C6H10N4O6 (space group C2/c) by r²SCAN+rVV10 -> volume of the unit cell 966.2 Å³, number of atoms in the cell 104
Cs2KP7 (space group Cm) by r²SCAN+rVV10 -> unit cell volume 654.4 Å³, number of atoms in the cell 20
Ni2Fe3 (space group I4/mmm, No. 139) by r2SCAN meta-GGA -> unit cell volume 113.4 Å³, number of atoms in the cell 10, volume per atom 11.34 Å³
Ni4SiGe3 (space group P21/m, No. 11) by PET-OMat-S (machine-learned potential) -> cell volume 212.2 Å³, number of formula units Z 2
CdZr5 (space group Cmmm, No. 65) by r2SCAN meta-GGA -> cell volume V 271.4 Å³, number of formula units Z 2
CaSrF4 (space group P4/mmm, No. 123) by PET-MAD-S 1.6 (machine-learned potential) -> volume of the unit cell 89.07 Å³, number of formula units Z 1
Bi2Hf (space group P4/nmm, No. 129) by HSE06 hybrid DFT -> unit cell volume 160.7 Å³, number of formula units Z 2
Ba2GeAs2 (space group P21/c, No. 14) by r2SCAN meta-GGA -> unit-cell volume 636.6 Å³, number of formula units Z 4
PtNi3GeSi3 (space group Pm) by DFT-LDA -> unit cell volume (Z = 1) 101.9 Å³, volume per atom 12.74 Å³
Al3Pt (space group Cmmm, No. 65) by DFT (PBE) -> volume of the unit cell (8 atoms) 123.3 Å³
β-HGaO2 (space group Pmn21, No. 31) by r2SCAN meta-GGA -> conventional cell volume 63.05 Å³, number of formula units Z 2
NiCu2W (space group P4/mmm, No. 123) by r²SCAN+rVV10 -> unit-cell volume (4 atoms) 49.63 Å³
Hf4GaBi (space group I422) by r2SCAN meta-GGA -> unit cell volume (Z = 2) 255.8 Å³
AgCo2Sb4 (space group R-3m, No. 166) by DFT (PBEsol) -> volume of the conventional unit cell (hexagonal axes) 411.7 Å³, number of atoms in the cell 21, volume per atom 19.61 Å³
Zr5Fe4Ru (space group P4/mmm) by r2SCAN meta-GGA -> cell volume V 164.1 Å³, number of formula units Z 1, volume per atom 16.41 Å³
SnCsSe3 (space group P-1, No. 2) by DFT (PBEsol) -> unit-cell volume 347.9 Å³, number of atoms in the cell 10
Cr3Ta4 (space group I4/mmm, No. 139) by r2SCAN meta-GGA -> unit-cell volume (Z = 2) 211.8 Å³
CdMg4Te5 (space group R3m, No. 160) by DFT (PBEsol) -> volume of the unit cell (hexagonal axes) 1007 Å³, number of formula units Z 3
MgAl2Se3S (space group Cm) by r2SCAN meta-GGA -> volume of the conventional unit cell 342.0 Å³, number of formula units Z 2
BaNa2SbH (space group P4/mbm, No. 127) by r²SCAN+rVV10 -> cell volume (10 atoms) 269.9 Å³
Sc2AuIn (space group P4/mmm) by DFT (PBEsol) -> unit cell volume (4 atoms) 81.24 Å³
SnHg2GeP4 (space group I-4, No. 82) by MACE-MPA-0 (machine-learned potential) -> unit cell volume 390.7 Å³, number of formula units Z 2, volume per atom 24.42 Å³
Rh2Ru3FeTi2B2 (space group Pbam, No. 55) by r2SCAN meta-GGA -> unit cell volume (Z = 2) 248.4 Å³, volume per atom 12.42 Å³
AlPtCuTi (space group F-43m, No. 216) by HSE06 hybrid DFT -> unit-cell volume 228.3 Å³, number of formula units Z 4